Calculations on CaCo2P2 (space group I4/mmm) (NSP calculation) with GGA-PBE yield a shear modulus μ of 36 GPa and a Young modulus of 93 GPa.
With PBEsol+DMFT at 600 K with no U on the anions, paramagnetic, we obtain for MnO4Tl2 (space group C2/m) (double counting: following, kelvin: 600) a paramagnetic DMFT band gap of 0.0 eV, a m*/m_DFT from DMFT of 1.7, an electronic specific heat coefficient γ per formula unit from dynamical mean-field theory of 23.1 mJ/(mol K²), a largest long-lived local moment along one axis in paramagnetic DMFT of 0.7 μB and a max. local √⟨m_z²⟩ (DMFT) of 1.87 μB.
Calculations on Cs6OTe2 (space group Fm-3m) (element: Cs) with PBEsol, harmonic yield a PBEsol frequency of the lowest zone-center optical mode (imaginary shown as negative) of 21 1/cm, a highest zone-centre vibrational frequency in PBEsol neglecting LO–TO splitting of 245 1/cm, a minimum phonon wavenumber over wave vectors that double the unit cell (DFT-PBEsol, negative when imaginary) of 22 1/cm, a PBEsol minimum phonon frequency ω_min (negative if imaginary, otherwise set to 0) of 0 1/cm, a maximum phonon frequency (PBEsol) of 271 1/cm and an average phonon wavenumber in GGA-PBEsol of 75 1/cm.
With GGA-PBE, we obtain for Bi at the Hf position in CHfNZr (space group P4/mmm) (1 of 8 replaced) a N(E) within ~0.4 eV of EF of 0.220 states/eV per atom.
Calculations on alpha-AlLiO2 (shear strain of +3.38% between the [0001] and [1-100] directions) with GGA-PBEsol yield a shear modulus (VRH average) of 106.9 GPa, an E_VRH of 258.1 GPa, a strain energy of 1.898 meV atom⁻¹, a shear stress of 2.255 GPa and a Poisson's ratio from the Hill-averaged bulk and shear moduli of 0.208.
Calculations on AsLi3Mn2Sn (space group P4mm) (start: HSE06) with G₀W₀@HSE06 yield an exchange splitting of the conduction band minimum from G0W0 on top of HSE06 of 0.00 eV and an exchange splitting of the valence band maximum from G0W0 on top of HSE06 of 0.00 eV.
With r²SCAN, we obtain for Hg2O4W (space group C2/c) a calculated direct band gap of 2.33 eV.
With G0W0 with spin-orbit coupling, we obtain for LuMg2NbN4 (space group C2/c) a calculated E_gap of 1.99 eV.
Calculations on GdNdO3 (space group P3m1) with a learned potential, quasi-harmonic to first order, on a structure that the potential relaxed and DFT didn't yield a direction-averaged linear CTE at 300 K (MLIP) of 11.0 ppm/°C, an average coefficient of linear thermal expansion between 300 and 1000 K from a machine-learned interatomic potential of 12.1 ppm/°C, a mean Grüneisen constant at 300 K using a machine-learned force field of 1.81, a (∂P/∂T)_V at 300 K from a machine-learned interatomic potential of 4.33 MPa/K, an αa(300 K) from a machine-learned interatomic potential of 9.0 ppm/°C and a linear thermal expansion coefficient along the b axis at 300 K from a machine-learned potential of 9.0 ppm/°C.
With r²SCAN, we obtain for cubic BaO3V a density ρ of 6.44 g/cm3, a formation energy with respect to competing phases of 77 meV atom⁻¹ and a cohesive energy per atom of 6.00 eV per atom.
With r²SCAN, we obtain for F6Li2Si (space group P-3m1) a V/N of 14.3 Å³ per atom.
With r²SCAN, we obtain for B2CaO6Ti (space group R-3) a density ρ of 3.27 g/cm3, a formation energy with respect to competing phases of 7 meV atom⁻¹ and a cohesive energy per atom of 6.66 eV per atom.